First-principles data

BaAuAgGe2 (space group I-4m2), neutral Au interstitial, 25-atom cell, from the pure elements by SCAN+rVV10 (remark: doubtful: it includes the strain energy of another functional's geometry) => defect formation energy 1.28 eV
In2Se3 (space group I41md) by r2SCAN+rVV10 => conduction-band density-of-states effective mass 0.23 m_e, effective density of states in the conduction band at room temperature 2.7e+18 per cm³, energy separation to the next conduction band 0.83 eV, hole mass 1.1 m_e, hole density-of-states effective mass 2.0 m_e, hole effective density of states (Nv) at room temperature 7.4e+19 per cm³
chalcopyrite silver thioaluminate, Ag 3d core level, reference: silver, in space group 225 by r2SCAN => EB referred to the valence-band maximum (VBM) 367.11 eV, chemical shift of the core level -1.19 eV, ΔBE (initial-state contribution) -2.30 eV, relaxation contribution to the binding energy shift 1.11 eV
NaEuCu₂F₈ (space group I422, tetragonal) by r2SCAN+U => NN Cu–F separation 1.90 Å, NN Eu–F separation 2.32 Å, NN Na–F separation 2.39 Å
Ba₂Zn₂In (space group Cmmm, orthorhombic) by r2SCAN => enthalpy of formation -0.31 eV atom⁻¹
Ti2Fe2Ir2InGa (space group P-4m2) by r2SCAN => Neel temperature 592 K, magnetic ordering temperature in the mean-field approximation 716 K, Curie–Weiss temperature -359 K, spin-wave bandwidth 255 meV, highest magnon speed 69 km s⁻¹
NaIn₂I₂Cl (space group C2/c, monoclinic) by r2SCAN => average high-frequency dielectric constant 5.778, n∞ (orientational average) 2.404
Hf₂Fe₂Ir₂GaAl (space group P4̄m2, tetragonal) by r2SCAN => convex hull distance ΔE_hull 103 meV per atom, atomisation energy per atom 5.97 eV atom⁻¹, mass density 13.58 g/cc, formation energy with SOC -0.626 eV atom⁻¹
KLiN₂H₄S₂O₆ (space group P2₁, monoclinic) by r2SCAN (remark: signs depend on the cell's orientation) => piezo constant e34 0.01 C/m², piezo constant e36 0.04 C/m²
Ti₄ZnIn₃ (space group P4/mmm, tetragonal) by r2SCAN => atomic volume 18.2 Å^3/atom
RbZnNpTe₃ (space group Cmcm, orthorhombic) by r2SCAN+rVV10 => VBM offset between the two spin channels 1.05 eV, spin splitting between the conduction band edges 0.27 eV
Cs2Ir2AlAs2Se2 (space group P-4m2) by r2SCAN => theoretical band gap Eg 0.00 eV
La₆IrAg₅ (space group Cmmm, orthorhombic) by r2SCAN => abs. cross section per particle volume (small sphere in water, 400–700 nm) 23 μm²/μm³, abs. cross section per particle volume (small sphere in water, 700–1350 nm) 8.4 μm²/μm³
Rb3Ba2RuO6 (space group C2/m) by r2SCAN shifted to the HSE06 gap => direct absorption onset at α = 1 μm⁻¹ 3.00 eV, theoretical absorption threshold measured from the band-gap energy 0.09 eV, direct absorption onset at α = 10 μm⁻¹ 3.07 eV, optical absorption coefficient for vertical transitions at a wavelength of 589 nm 0.00 per μm, ideal solar conversion efficiency of a 0.5 micron thick PV cell without phonon-assisted absorption 3.3 %
Ga₈O₅(BO₄)(BO₃)₃ (space group Cm, monoclinic) by strained cells' levels (r2SCAN, without spin-orbit coupling) => deformation potential constant E1 for electrons 6.5 eV
V3OF11 (space group P21) by r2SCAN+U+rVV10 => atomic volume 12.1 Å^3/atom
Ag₅CuF₈ (space group I4̄, tetragonal) by r2SCAN (remark: without LO-TO splitting) => ω_max(Γ) 438 cm-1
In₆O₃N₂ (space group C2/m, monoclinic) by HSE06 => theoretical band gap Eg 0.00 eV
NaPbBiO₃ (space group P2₁/m, monoclinic) by r2SCAN+rVV10 => hole density-of-states effective mass 4.4 m_e, hole effective density of states (Nv) at room temperature 2.3e+20 per cm³, energy separation between the two highest valence bands 0.16 eV
stibiocolumbite (NbSbO₄), vacancy on the Sb sublattice, in the growth that favours it most by r2SCAN with HSE06 band edges (remark: further charges may be stable) => formation energy for EF in the middle of the band gap 1.36 eV
TlCu(SO4)2 (space group P-3) by r2SCAN+U => μ_Cu 1.02 Bohr magnetons
La₆N₅ (space group C2/m, monoclinic) by r2SCAN => B0 92 GPa
ScGaAl (space group Pnma, orthorhombic) by r2SCAN => optical reflectivity R at 450 nm 52 %, optical reflectivity R at 550 nm 51 %, optical reflectivity R at 633 nm 53 %, optical reflectivity R at 650 nm 54 %
Ta₃Nb₂Ru (space group Imma, orthorhombic) by r2SCAN => net magnetic moment μ 0.00 μ_B/atom